Computed values

Calculations on neutral H in an interstitial position in BaMnPF (space group P4/nmm) (32-atom supercell, elemental reference states) with HSE (remark: doubtful: it includes the strain energy of another functional's geometry) yield a formation energy of 0.70 eV.
Calculations on InSb2 (space group P-3m1) with PBEsol+D3 yield an enthalpy of formation of -0.01 eV per atom.
Calculations on MgCo6P4 (space group P-6m2) with r²SCAN yield a shear modulus μ of 101 GPa, a modulus of elasticity of 261 GPa, a ν of 0.30, a calculated density of 6.78 g/cm3, an inverse volume compressibility of 213 GPa and a universal elastic anisotropy (AU) of 0.15.
Calculations on orthorhombic CaGe2O5 (201) (terminated by O over O and CaGe2O2, from the bulk band edges) with r²SCAN yield a valence band maximum below the vacuum level of 7.04 eV.